r2SCAN run on HfMnSb in Pnma finished: computed band gap with spin-orbit coupling = 0.00 eV
r2SCAN run on diamond (carbon), Ge-H pair (Ge_{C}–Hᵢ) finished: binding energy (positive if they attract) (Ge_C(0) + H_i(+1) → Ge_C–H_i(+1)) = 0.31 eV, binding energy (positive if they attract) (Ge_C(0) + H_i(-1) → Ge_C–H_i(-1)) = -0.33 eV
r2SCAN run on Y₃Au₇Si₄ in Immm finished: bulk modulus = 126 GPa
r2SCAN+rVV10 run on RbAlTiO4 in P-1 finished: shear modulus = 39 GPa, Young's modulus = 104 GPa
r2SCAN run on ScCuOSe in P4/nmm finished: lowest optical phonon at the zone centre (negative if imaginary) = 60.30 cm⁻¹, mean lattice thermal conductivity at 300 K = 2.793 W/(m K), lattice thermal conductivity across the c axis at 300 K = 3.765 W/(m K), lattice thermal conductivity along the c axis at 300 K = 0.849 W/(m K), mean lattice thermal conductivity at 300 K with a single isotope of each element = 2.801 W/(m K)
revM06 run on SrHOF in P6₃mc finished: computed smallest direct gap = 8.223 eV
r2SCAN run on D0a TiCu₃, under uniaxial strain of -1.5% in the [100] direction finished: lowest optical phonon at the zone centre (negative if imaginary) = 118.1 cm⁻¹
r2SCAN+U run on LiLa₄NiO₈ in Cmmm finished: hole mass (along b) = 1.8 m_e, hole mass (along c) = 9.6 m_e, hole mass (along a) = 10 m_e
r2SCAN run on La2Ir3AgGe4 in P-4m2 finished: volume = 19.3 Å³/atom
MACE-MPA-0 (machine-learned potential) run on γ′-Pt₃Al finished: volume = 15.1 Å³/atom
HISS run on silver hexafluoroantimonate (AgSbF₆) in R-3, under 3 GPa (remark: without LO-TO splitting) finished: highest zone-center phonon = 680 cm-1
r2SCAN and r2SCAN+rVV10 run on ZrSe₂S in P2₁/m finished: highest polar longitudinal frequency = 356 cm-1
WC run on LaBrI₂ in P2₁/m, (001)-oriented surface, film 15.0 angstroms in thickness finished: surface ionization energy = 6.60 eV
r2SCAN+rVV10 run on Rb₃Ce₃HfS₈ in R-3m finished: field gradient Vzz (Rb) = -6.02 ×10²¹ V/m², field gradient's asymmetry (Rb) = 0.13, quadrupole coupling size (Rb) = 19.4 MHz, highest NQR line (Rb) = 9.75 MHz, field gradient Vzz (Hf) = 2.77 ×10²¹ V/m², field gradient's asymmetry (Hf) = 0.00
r2SCAN run on ordered Sn₀.₂₅Si₀.₇₅ in P-6m2 finished: lowest optical phonon at the zone centre (negative if imaginary) = 52.59 cm⁻¹, mean lattice thermal conductivity at 300 K = 45.40 W/(m K), lattice thermal conductivity across the c axis at 300 K = 55.28 W/(m K), lattice thermal conductivity along the c axis at 300 K = 25.62 W/(m K), mean lattice thermal conductivity at 300 K with a single isotope of each element = 50.76 W/(m K)
r2SCAN run on LaF3 in P63cm (remark: has imaginary modes) finished: electronic permittivity = 2.76, ionic permittivity = 12.2, refractive index = 1.66, birefringence = 0.004, reflectance below the gap = 0.062, electronic polarisability = 4.83 Å³ per formula unit [experiment: LaF3 (P-3c1): refractive index = 1.6 (single crystal, at 550 nm, birefringent)]
SevenNet-0 (machine-learned potential) run on K₄Ta₃NbO₁₂ in Im-3m finished: shear modulus (Hill average) = 109.2 GPa, Young's modulus (Hill average) = 272.1 GPa, elastic constant C11 = 389.2 GPa, elastic constant C12 = 73.11 GPa, elastic constant C44 = 84.92 GPa, Poisson's ratio (Hill average) = 0.246
r2SCAN run on SrGaSi in P63/mmc finished: shear modulus = 45.4 GPa, Young's modulus = 108 GPa, Poisson ratio = 0.19, density = 4.30 g/cm³, hydrostatic bulk modulus = 54.5 GPa, universal anisotropy index = 0.28
r2SCAN run on LaScGa2Al2 in P-3m1 finished: absorption of a small sphere in water (400 to 700 nm) = 15 μm²/μm³, absorption of a small sphere in water (700 to 1350 nm) = 4.4 μm²/μm³
r2SCAN run on Ca2Ni4Sn3Ge in P-4m2 finished: formation energy = -0.40 eV/atom
r2SCAN with spin–orbit coupling run on Na₃AgO₂ in Ibam finished: undoped carriers of each sign (900 K) = 7.8e+15 per cm³
r2SCAN+U run on FeScRuO₅ in P-1 finished: magnetic moment = 0.00 μB/atom
r2SCAN run on HfTiCo2Bi2 in Pm finished: electron effective mass = 1.70 m_e
r2SCAN run on LiZn₂F₅ in Cmcm finished: hole mass (along c) = 1.8 m_e, hole mass (along a) = 2.7 m_e
HSE06 with spin–orbit coupling run on C₁₄H₆AgN₇O₃ in Cm, valence-band holes finished: Seebeck coefficient at 600 K (doping 1e+18 per cm³) = 710 μV/K, Seebeck coefficient at 600 K (doping 1e+19 per cm³) = 512 μV/K, Seebeck coefficient at 600 K (doping 1e+20 per cm³) = 312 μV/K, Seebeck coefficient at 600 K (doping 1e+21 per cm³) = 94 μV/K
r2SCAN+rVV10 run on BaCrSe₃ in C222₁ finished: states at the Fermi level = 0.51 per eV per atom
r2SCAN shifted to the HSE06 gap run on CsBi(CO₃)₂ in C2/c finished: refractive index at long wavelengths = 1.75, electronic permittivity = 3.06, refractive index at 589 nm = 1.78, birefringence at long wavelengths = 0.090, birefringence at 589 nm = 0.094, Abbe number = 41
PBEsol run on BeGaAlTe₄ in I-4, -0.8% equibiaxial strain in (001) finished: lowest optical phonon at the zone centre (negative if imaginary) = 65.45 cm⁻¹
r2SCAN run on PrNi₃In₆ in Pmmn finished: bulk modulus = 87 GPa
r2SCAN run on Sr₂Ag₃Sn in Pmc2₁ finished: absorption of a small sphere in water (400 to 700 nm) = 25 μm²/μm³, absorption of a small sphere in water (700 to 1350 nm) = 5.7 μm²/μm³
r2SCAN run on Hf₃CN₂ in C2/m, C2/m configuration, 50% heteroatomic pairs finished: density of states within about 0.4 eV of the Fermi level = 0.248 states/eV per atom
r2SCAN run on Ni₁₀GaB₃ in Fm-3m finished: unscreened plasma energy of free electrons = 2.42 eV, lowest plasmon = 12.95 eV, plasmonic quality −ε1/ε2 at 633 nm = 0.19, sunlight absorbed by an opaque piece = 39 %, daylight through a 10 nm film = 25 %, mean interband ε2 from 800 to 2500 nm = 54